Calculated properties

Within GGA-PBE, orthorhombic RbTaF₆ (rubidium tantalum fluoride) (space group Cmcm) is found to have a volume of the unit cell (32 atoms) of 987.8 Å³ and a volume per atom of 30.87 Å³.

Within r2SCAN meta-GGA, hexagonal intermetallic Y₈Cu (space group P-62m) is found to have a volume of the unit cell of 274.5 Å³ and a number of atoms in the cell of 9.

Within PET-OMat-S (machine-learned potential), rhombohedral AlFe₃O₆ (aluminum iron oxide) (space group R3) is found to have a volume of the unit cell (hexagonal axes) of 302.8 Å³ and a number of atoms in the cell of 30.

Within optB88-vdW, P-WCu₂S₄ is found to have a volume of the unit cell (Z = 1) of 157.1 Å³.